Calculated properties

crystal; space group; method; result
LuLaS2F2; C2/m, No. 12; r²SCAN-L; "cell volume 424.5 Å³; number of formula units Z 4"
HgF; I4/mmm; r²SCAN+rVV10; "cell volume (8 atoms) 142.3 Å³; volume per atom 17.79 Å³"
Cu3In2ScO6; C2/m, No. 12; PBEsol; "cell volume 319.6 Å³; number of formula units Z 2; volume per atom 13.32 Å³"
Ag2BC2; I4/mmm; PBEsol; "cell volume 121.9 Å³; number of formula units Z 2; volume per atom 12.19 Å³"
NiRuIrMgC; Pmmm, No. 47; MACE-MPA-0 (machine-learned potential); "cell volume 62.36 Å³; number of atoms in the cell 5"
NaYIrO4; Pnma; r2SCAN; "cell volume 333.2 Å³; number of formula units Z 4"
WTi2C2Si; P63/mmc; LDA; cell volume (12 atoms) 139.3 Å³
Ag2HgSiS3Se; Cm; SevenNet-0 (machine-learned potential); "cell volume 384.4 Å³; number of formula units Z 2"
ordered W0.5Mo0.5Si2; C2/m, No. 12; PBE; cell volume (12 atoms) 163.9 Å³
InZn2O4; C2/m, No. 12; r2SCAN; "cell volume 1555 Å³; number of atoms in the cell 126; volume per atom 12.34 Å³"
InGaNBi; Pmn21; r²SCAN+SOC; "cell volume 178.4 Å³; number of formula units Z 2"
LiSi2Sb3; Imm2, No. 44; r2SCAN; "cell volume 335.2 Å³; number of atoms in the cell 12"
MnCoBiSb3; Pm; SevenNet-l3i5 (machine-learned potential); cell volume (6 atoms) 134.9 Å³
NbPbS2; P6_3/mmc, No. 194; r2SCAN; "cell volume (Z = 2) 176.1 Å³; volume per atom 22.01 Å³"
uranium tetraboride (UB4); P4/mbm, No. 127; optB88-vdW; "cell volume 196.2 Å³; number of atoms in the cell 20"
ZnCdSeTe; Pm, No. 6; PBE; "cell volume 237.0 Å³; number of formula units Z 2"
cobalt (Co); R-3m, No. 166; PET-OMat-S (machine-learned potential); cell volume (hexagonal axes, 9 atoms) 97.45 Å³
ordered Mg0.25Cd0.75; I4/mmm, No. 139; PET-OMat-S (machine-learned potential); "cell volume (8 atoms) 177.3 Å³; volume per atom 22.16 Å³"
GeSb2Se2Te2; I-4m2, No. 119; SevenNet-0 (machine-learned potential); "cell volume (14 atoms) 422.0 Å³; volume per atom 30.14 Å³"
NpAgSr2O6; C2/m, No. 12; r2SCAN; "cell volume 301.6 Å³; number of formula units Z 2"
VLiSiO4; Pnma, No. 62; HSE06; "cell volume 276.6 Å³; number of formula units Z 4"
AlGaSc2O6; Cm, No. 8; PBE; cell volume (20 atoms) 226.4 Å³
TaMg2N2; R-3m, No. 166; r²SCAN+rVV10; "cell volume (hexagonal axes) 186.9 Å³; number of atoms in the cell 15"
Mo3Ti2; C2/m, No. 12; EAM (force field); cell volume (10 atoms) 163.9 Å³
ordered Nb0.5Ta0.5C; P-6m2, No. 187; PET-OMat-S (machine-learned potential); cell volume (4 atoms) 53.24 Å³
VTiSr3O7; I4mm, No. 107; r²SCAN+U; "cell volume 306.5 Å³; number of atoms in the cell 24"
BiSnCuAu; P3m1, No. 156; rev-vdW-DF2; "cell volume 93.00 Å³; number of atoms in the cell 4; volume per atom 23.25 Å³"
cuprite-type silver oxide; -; RPBE; cell volume (6 atoms) 117.6 Å³
L12 ScPt3; Pm-3m; r²SCAN+rVV10; "cell volume (Z = 1) 62.24 Å³; volume per atom 15.56 Å³"
Sc5GeS5; C2/m; r2SCAN; "cell volume 436.5 Å³; number of formula units Z 2; volume per atom 19.84 Å³"
Rh5Si3; Pbam, No. 55; PBEsol; cell volume (Z = 2) 207.8 Å³
Fr2BaPbF6; R3; B3LYP+SOC; cell volume (hexagonal axes, 30 atoms) 755.4 Å³